Within r²SCAN + spin-orbit coupling, RbScS2 [R-3m, #166] is found to have a band gap E_g including spin-orbit coupling (r2SCAN) of 2.10 eV. Within HSE06 hybrid DFT, CuGeAsSe [Pmn21, #31] is found to have an enthalpy of formation of -0.2 eV/atom. Within r2SCAN meta-GGA, a WMo3(110) slab [Fm-3m, #225] (WMo3 termination above WMo3) is found to have a direction-averaged surface stress (tensile positive) of 3.5 N/m. orthorhombic perovskite SrZrO3 [Pnma, #62] (evaluated at temperature T = 300 K) was studied in r2SCAN meta-GGA, where its median mean free path (MFP) of heat-conducting phonons equals 21 nm, its median heat-carrier speed equals 3.2 km/s and its median phonon lifetime (heat-carrying modes) equals 6.1 ps. LaTeCl [Pnma] was studied in r²SCAN+rVV10, where its enthalpy of formation equals -2.4 eV/atom. A Ge vacancy (VGe) in wurtzstannite Cu2HgGeS4 (defect formation energy minimized over growth conditions) was studied in r²SCAN with HSE06 band edges (remark: further charges may be stable), where its ΔE_f(q = +2) with the Fermi energy at the VBM equals 2.42 eV, its ΔE_f(q = +1) with the Fermi energy at the VBM equals 3.02 eV, its ΔE_f(q = 0) with the Fermi energy at the VBM equals 3.12 eV, its ΔE_f(q = -1) with the Fermi energy at the VBM equals 4.08 eV, its ΔE_f(q = -2) with the Fermi energy at the VBM equals 4.95 eV and its ΔE_f(q = -4) with the Fermi energy at the VBM equals 7.42 eV. The (010) surface of FeCo2B [Pnma] (ending in FeB over Co and, on the other side, ending in Co over Co) was studied in r2SCAN meta-GGA, where its mean specific surface energy equals 2.80 J m-2 and its average isotropic surface stress (positive = tensile) equals 2.0 N/m. Cm3ReN6 [Cmc21, #36] was studied in r2SCAN meta-GGA, where its Re magnetic moment equals 0.04 Bohr magnetons. Within r²SCAN+U, CoMnSeO6 [C2/c, #15] (evaluated at temperature T = 600 K) is found to have a third-order force as a percentage of the second-order force for classical thermal displacements of 17, a Γ_4ph as a percentage of Γ_total for heat-carrying phonons of 6 and a percentage of κ_lat carried by phonon coherences of 7. ErZrSbO5 [C2/m, #12] was studied in r²SCAN+rVV10, where its mean atomic volume equals 13 Å³/atom. the Al0.75Ga0.25As0.25Sb0.75/AlSb interface, (001) orientation, at the in-plane lattice constant of InAs0.6875P0.3125 was studied in HSE06 + spin-orbit coupling, where its conduction band offset ΔE_c (positive if lower in the first layer) equals -0.0677 eV, its valence band offset ΔE_v (positive if lower in the second layer) equals -0.0400 eV, its theoretical bandgap of the first layer equals 1.42 eV and its theoretical bandgap of the second layer equals 1.32 eV. Ce2NiGa10 [I4/mmm, #139] was studied in r2SCAN meta-GGA, where its nearest-neighbour spacing d(Ga–Ga) equals 2.41 Å, its Ni–Ga nearest-neighbor distance equals 2.50 Å and its Ce–Ga nearest-neighbor distance equals 3.21 Å. Y2PTe [R-3m] was studied in SCAN, where its theoretical VBM–CBM gap equals 0.0 eV. Eu2ScMoO6 [P21/c, #14] was studied in r²SCAN+U, where its worst-axis ρ_0λ equals 146 ×10⁻¹⁶ Ω m² and its spin polarization of the current equals 100 %. BaPt5Ga3 [Cmcm] was studied in r2SCAN meta-GGA, where its reflectance at a wavelength of 450 nm equals 52 %, its reflectance at a wavelength of 550 nm equals 55 %, its reflectance at a wavelength of 633 nm equals 55 % and its reflectance at a wavelength of 650 nm equals 55 %. Within r2SCAN meta-GGA, Hg2GeSiP4 [I-4, #82] is found to have a theoretical minimum vertical gap between the valence and conduction bands of 0.99 eV. Sr2AgZn4Sn3 [P-4m2, #115] was studied in r2SCAN meta-GGA, where its ρ equals 6.44 g/cm³. A random solid solution of (Lu0.9Sc0.1)2Si2O7 [C2/m, #12] was studied in r2SCAN meta-GGA, where its ΔH_mix equals 1.3 meV atom⁻¹, its mixing enthalpy interaction parameter equals 0.082 eV per shared site, its ρ equals 5.98 g/cm³ and its unit-cell volume increase over the Vegard value equals -0.1 %. Within G₀W₀@r²SCAN, In4Ga3Al [I4/mmm, #139] (start: r²SCAN) is found to have a hot-electron lifetime at 2 eV (G0W0) of 13.7 fs, a λ_IMFP of electrons at an energy of 2 eV (G0W0) of 20.4 nm, a hot-hole lifetime at 2 eV (G0W0) of 10.8 fs, an inelastic mean free path (IMFP) of 2 eV holes from G₀W₀ of 15.1 nm and a λ_IMFP of electrons at an energy of 5 eV (G0W0) of 3.6 nm. Li2TlAs [Fm-3m, #225] (cell parameters taken from Li2TlSb) was studied in r²SCANh, where its theoretical minimum direct energy gap equals 0.469 eV. Within DFT (PBEsol), AlSiCN [P3m1, #156] is found to have a mean atomic volume of 10 Å³/atom. CdNpBr6 [C2/m, #12] was studied in r²SCAN+rVV10, where its valence-band hole effective mass at an angle of 3° to c equals 5.1 m_e, its hole effective mass along [010] equals 10 m_e and its m_h* (3° from a*) equals 24 m_e. Within r²SCAN+U+rVV10, Rb2FeI4 [P21, #4] is found to have a mean Bader basin volume V_Bader of Rb of 30.4 Å^3, a mean Bader basin volume V_Bader of Fe of 15.7 Å^3 and a mean Bader basin volume V_Bader of I of 55.5 Å^3. Within r²SCAN+rVV10, C8H6Cl4CuN4 [P21/c] is found to have a C–H nearest-neighbor distance of 1.08 Å, a C–N nearest-neighbor distance of 1.32 Å, a C–Cl nearest-neighbor distance of 1.73 Å, a Cu–N nearest-neighbor distance of 2.02 Å and a Cu–Cl nearest-neighbor distance of 2.27 Å.